First-principles data

1. AgIn₃As₂Te₂ [P4̄m2]: Boltzmann equation in the hybrid HSE06 (remark: k-mesh untested) κL,max/κL,min at room temperature (HSE06, BTE) 1.92, HSE06 Boltzmann-transport lattice thermal conductivity κl along the poorest-conducting direction at room temperature 1.83 W/(m·K), directionally averaged HSE06 κL at room temperature 2.96 W/(m·K)
2. Ag₂In₂SeS₃ [C2]: phonons at Γ and the response to a field (r2SCAN+rVV10) static dielectric constant used in AMSET 10.0, effective polar phonon energy 28 meV
3. Er₂Fe₃Si₅ [P4/mnc]: r2SCAN meta-GGA number of 5d electrons per erbium atom in filled states 2.5, mean energy of the filled erbium 5d states measured from the Fermi level -3.20 eV, number of 3d electrons per iron atom in filled states 7.1, mean energy of the filled iron 3d states measured from the Fermi level -1.89 eV, number of 3p electrons per silicon atom in filled states 2.8, mean energy of the filled silicon 3p states measured from the Fermi level -4.07 eV
4. Ta₄InC₂ [Cmcm]: r2SCAN meta-GGA V/N 14.7 Å^3/atom
5. EuNi₁₂B₆ [R3̄m]: r2SCAN meta-GGA EFG Vzz (Eu) -2.80 ×10²¹ V/m², Eu-site field-gradient asymmetry parameter 0.00, magnitude of the Eu quadrupole coupling constant 61.1 MHz, Eu NQR frequency ν_NQR (highest line) 18.3 MHz, EFG Vzz (B) 0.60 ×10²¹ V/m², B-site field-gradient asymmetry parameter 0.33
6. C₇H₁₄Cl₂N₄O₂Zn [P1̄]: r2SCAN+rVV10 average electron effective mass 11.00 m_0
7. Ba₃SnP₃ [P2₁/c]: HSE06+SOC Seebeck coefficient along the maximum-conductivity direction at zero doping and T = 900 K 424 μV K⁻¹, undoped Seebeck coefficient along the second-best conducting direction at 900 K 420 μV K⁻¹, intrinsic Seebeck coefficient along the least conductive principal axis at 900 K -388 μV K⁻¹
8. CaTi₂SnO₆ [Amm2], holes: r2SCAN+SOC (S²σ/τ)_max at room temperature 7.6 ×10¹⁰ W/(m K² s), (S²σ/τ)_max at T = 600 K 17 ×10¹⁰ W/(m K² s), (S²σ/τ)_max at T = 900 K 25 ×10¹⁰ W/(m K² s)
9. Ba2PdSi [Amm2]: r2SCAN meta-GGA R at λ = 450 nm 39 %, R at λ = 550 nm 44 %, R at λ = 633 nm 41 %, R at λ = 650 nm 40 %
10. PdCu₂ [I4/mmm], neutral Cu-on-Pd antisite (CuPd), 27-site supercell: HSEsol DOS within ~0.4 eV of EF 0.197 states/eV per atom
11. MoPd₆Sn [P4/mmm]: r2SCAN meta-GGA V/N 15.5 Å^3/atom
12. LiGaGe [P6₃mc]: r2SCAN, with independent particles thin-film extinction coefficient (k) at λ = 365 nm 3.92, Re(ñ) of the film at 365 nm 3.50
13. Fe₂Pt [Fd3̄m]: r2SCAN meta-GGA smallest iron–iron separation d_min 2.40 Å, nearest-neighbour Fe–Pt distance 2.81 Å
14. Bi2Ge3S6 [C2/m]: r2SCAN meta-GGA ΔE(VB1–VB2) 0.12 eV
15. Si₅C₃ [R3m], uniaxial strain ε = -2% along [0001]: HSE12s V/N 12.1 Å^3/atom
16. V₂WNb₂ [R3̄m]: HSE06 hybrid DFT calculated Eg 0.00 eV
17. BaCu4S3 [Cmcm]: r2SCAN meta-GGA (remark: has imaginary modes) static k value 21.5
18. AsOF₃ [P1]: r2SCAN+rVV10 shifted to the HSE06 gap index of refraction at 41° to the b-axis for a wavelength of 589 nm 1.52, n at 589 nm along the indicatrix axis 30° from the crystallographic c axis 1.54, index of refraction at 589 nm along a principal axis tilted 10° from a 1.59
19. BiGeS₄ [P1̄]: r2SCAN meta-GGA magnetization M 0.00 Bohr magnetons per atom
20. RhCo₆Pd [P6̄m2]: optB86b-vdW magnetization M 1.40 Bohr magnetons per atom
21. CsAuSe₂S(001) [C2/c], 7.0 Å thick layer: HSE06 hybrid DFT surface energy γ 0.06 J/m²
22. Na₃In(PO₄)₂ [C2/m], holes: HSE06+SOC (S²σ/τ)_max at room temperature 7.2 ×10¹⁰ W/(m K² s), (S²σ/τ)_max at T = 600 K 17 ×10¹⁰ W/(m K² s), (S²σ/τ)_max at T = 900 K 22 ×10¹⁰ W/(m K² s)
23. BeHgMnSe₃ [Imm2]: r2SCAN meta-GGA (remark: not the ground state) V/N 23.7 Å^3/atom
24. Cs₃TlF₄ [R3m]: HSE06 hybrid DFT ΔEf -2.49 eV atom⁻¹